First-principles data

Formula & Symmetry & Case & Method & Remark & Result \\
\hline
Sr3Pd5Al6 & Pmmn & - & DFT-r2SCAN & - & shortest Pd–Al bond length 2.50 Å; shortest Sr–Pd bond length 3.16 Å \\
Na₂ScSbTe₄ & P2/m, monoclinic & - & DFT-r2SCAN & - & volume 30 A^3/atom \\
Cs₂Si₂Te₅(1 1 1) & P2₁3, cubic & - & r²SCAN+rVV10 & - & E_surf 0.2 J/m2 \\
film of ThNi₂ (0001) on t-ZrO₂ (101) & - & - & r²SCAN+rVV10 & - & closest atomic contact across the interface 1.91 Å; interfacial dipole energy 0.84 eV \\
CrMn2AuN & P2 & Ag substituting for Au, 1 in 6 & DFT-PBEsol & - & energy of substitution 0.8 eV \\
AgZn(SeO4)2 & C2/m & - & r²SCAN, with HSE06's ε∞ & - & static dielectric constant ε0 9 \\
Ba5Ga6 & Cmmm & - & DFT-r2SCAN & - & volume 34 A^3/atom \\
SeO₄ & C2/c, monoclinic & - & rVV10+SOC & not the ground state & largest local magnetic moment (spin contribution) 0.457 μ_B; maximum on-site orbital magnetic moment (absolute value) 0.001 μ_B \\
Co₃Ir₂ & R-3m, rhombohedral & - & DFT-r2SCAN & - & C_abs/V of a small sphere in water (400–700 nm) 11 μm²/μm³; C_abs/V of a small sphere in water (700–1350 nm) 2.8 μm²/μm³ \\
Rh₂IrGa₃ & P4/mmm, tetragonal & - & DFT-r2SCAN & - & reflectivity at 450 nm 47 %; reflectivity at 550 nm 46 %; reflectivity at 633 nm 46 %; reflectivity at 650 nm 46 % \\
IrAsTe₄ & P2/m, monoclinic & - & r²SCAN+rVV10 & - & plasma frequency 4.47 eV; vF,rms 6.53 ×10⁵ m/s; ρλ 18.5 ×10⁻¹⁶ Ω m²; lowest plasma frequency ωp 4.15 eV; maximum plasma frequency 4.78 eV; electrical resistivity times electron mean free path (ρ·λ) for transport along the best axis 16.6 ×10⁻¹⁶ Ω m² \\
YZr₉O₂₀ & P1, triclinic & - & DFT-r2SCAN & - & heat of formation -3.6 eV/atom \\
FeSnSe₃ & P2₁/m, monoclinic & - & r²SCAN+rVV10 & - & density 5.62 g/cm^3; energy above the convex hull of competing phases 58 meV atom⁻¹; E_coh per atom 3.67 eV/atom; electronic DOS g(EF) 0.44 per eV per atom \\
Zr8N5 & P-4m2 & (101) surface, ending in 2 Zr over Zr2N2 & DFT-r2SCAN & - & WF 3.0 eV \\
Sn₅SbTe₄ & I4/m, tetragonal & wavelength: 633, thickness: 10 & r²SCAN+rVV10, for the best-conducting or the mean polarisation & above a zero of ε1 at 0.83 eV that is too damped to count & lowest plasmon energy for the most conductive or the average polarisation 14.82 eV \\
CaF₂ (111)/orthorhombic perovskite BaTiO₃ (100) heterointerface, lattice match 3 & - & - & r²SCAN+rVV10 with HSE06 band edges & - & ΔEv (CaF₂ relative to BaTiO₃) -2.10 eV; ΔEc (CaF₂ relative to BaTiO₃) 3.88 eV \\